Computed values

Within r2SCAN with independent particles and HSE06's gap, where absorption reaches 1 per μm, C$_{42}$H$_{22}$O$_{2}$N$_{6}$S$_{8}$ (P-1) (gap: HSE06, wavelength: 589, thickness: 500) (remark: by direct transitions alone, 0.38 eV above the indirect gap) is found to have a photon energy at which absorption reaches 1 per μm of 1.38 eV.
Within r2SCAN+rVV10 with independent particles and r2SCAN+rVV10's gap, where absorption reaches 1 per μm, MgIn2N2 (R-3m) (gap: own, wavelength: 276, thickness: 500) (remark: by direct transitions alone, 0.16 eV above the indirect gap) is found to have a photon energy at which absorption reaches 1 per μm of 0.77 eV.